When the Nb-Tc compound Nb$_3$Tc in No. 225 is calculated with DFT-r2SCAN, the magnetic moment is 0.00 μB/formula unit.

We ran DFT-PBEsol on the Fe-Pt-Mn-Ni compound Fe$_2$PtMn$_3$Ni$_2$ in No. 160 (remark: doubtful; another spin order may be lower) and found that its total spin moment per formula unit is 3.09 μB.

We ran RPBE on ClMn$_2$N in No. 156 (remark: another spin order may be lower) and found that its magnetic moment per formula unit is 3.34 μB.

We ran r2SCAN+rVV10 on the calcium cobalt oxide CaCo$_2$O$_4$ in No. 10 and found that its magnetic moment is 0.00 μB/formula unit.

When the copper iron rhodium oxide CuFeRh$_2$O$_5$ in No. 187 is calculated with r2SCANh, the total spin moment per formula unit is 0.00 μB.

When ZnBeF$_4$ (zinc tetrafluoroberyllate) in No. 62 is calculated with DFT-r2SCAN, the net magnetic moment is 0.00 μB per formula unit.

When the lutetium aluminum carbide Lu$_3$Al$_5$C$_6$ in No. 157 is calculated with r2SCAN+rVV10, the total magnetic moment per formula unit is 0.00 μB.

We ran DFT-r2SCAN on the scandium tantalum carbide ScTa$_4$C$_5$ in No. 166 and found that its magnetic moment is 0.00 μB per formula unit.

When the Ti-Co-Rh-In compound Ti$_5$Co$_8$Rh$_2$In$_5$ in No. 87 is calculated with DFT-r2SCAN, the magnetic moment is 0.00 μB/formula unit.

We ran HSE03 on Gd$_2$GeMn$_2$Si$_5$ in No. 38 (remark: another spin order may be lower) and found that its net magnetic moment is 19.22 μB per formula unit.

We ran r2SCAN+rVV10 on the yttrium indium telluride Y$_3$InTe$_2$ in No. 71 and found that its net moment per formula unit is 0.00 μB.

When inverse Heusler Fe$_2$NiSi is calculated with DFT (LDA), the net moment per formula unit is 4.12 μB.

When the Mg-Zr compound MgZr$_2$ in No. 63 is calculated with DFT-r2SCAN, the magnetic moment per formula unit is 0.00 μB.

We ran HISS on the manganese titanium aluminum sulfide Mn$_2$Ti$_3$AlS$_8$ in No. 166 (remark: another spin order may be lower) and found that its magnetic moment is 7.0 μB/formula unit.

We ran DFT-r2SCAN on the calcium iron oxide CaFe$_3$O$_6$ in No. 12 (remark: the magnetic order is undecided) and found that its net magnetisation per formula unit is 4.0 μ_B.

We ran r2SCAN+U on MnTcO3 in R3c and found that its magnetic moment per formula unit is 0.00 μB.

When SrCa7Mn7TiO23 in P1 is calculated with r2SCAN+U, the net magnetisation per formula unit is 23.00 μ_B.

We ran DFT-r2SCAN on the Co-Pt compound Co$_5$Pt in No. 38 and found that its total magnetic moment is 9.59 μB/formula unit.

We ran r2SCAN+rVV10 on Ga$_2$S$_3$ (gallium(III) sulfide) in No. 36 and found that its magnetic moment is 0.00 μB/formula unit.

When TaCo2Al in Fm-3m is calculated with DFT-PBEsol, the net moment per formula unit is 1.96 μB.

We ran DFT-HSE06 on GeHf$_3$O$_8$ in No. 29 and found that its total magnetic moment is 0.00 μB/formula unit.

When the zinc nickel cobalt selenide Zn$_2$Ni$_3$Co$_2$Se$_7$ in No. 5 is calculated with DFT-r2SCAN, the magnetic moment is 0.00 μB/formula unit.

We ran DFT-r2SCAN on AsGaSZn in No. 160 and found that its net magnetic moment is 0.00 μB/formula unit.

When the cesium calcium zirconium fluoride CsCaZrF$_7$ in No. 63 is calculated with DFT-r2SCAN, the magnetic moment per formula unit is 0.00 μB.

When the cobalt niobium iodide CoNbI$_6$ in No. 7 is calculated with r2SCAN+U+rVV10 (remark: the magnetic order is undecided), the net moment per formula unit is 2.0 μB.

When Lu$_2$MgS$_4$ thiospinel is calculated with r2SCAN+rVV10, the total magnetic moment is 0.00 μB per formula unit.

We ran B3LYP on MoF$_5$ (molybdenum pentafluoride) in No. 12 (remark: it relaxed far from the starting structure) and found that its M$_{tot}$ is 0.00 μB per formula unit.

We ran DFT-HSE06 on the mercury zinc telluride HgZnTe$_2$ in No. 122 and found that its total spin moment is 0.00 μB/formula unit.

We ran DFT-PBEsol on CrGeO$_6$Sr$_2$ in No. 164 (remark: another spin order may be lower) and found that its net magnetic moment is 2.0 μB per formula unit.

When MnRh3Al4 in Pmmm is calculated with DFT-r2SCAN, the magnetic moment is 0.00 μB per formula unit.

We ran r2SCANh on the silver gallium aluminum oxide Ag$_8$GaAl$_7$O$_{16}$ in No. 1 and found that its magnetic moment is 0.00 μB per formula unit.

We ran r2SCANh on Ag$_{14}$AuGa$_6$In$_7$O$_{28}$ in No. 2 and found that its magnetic moment is 0.00 μB per formula unit.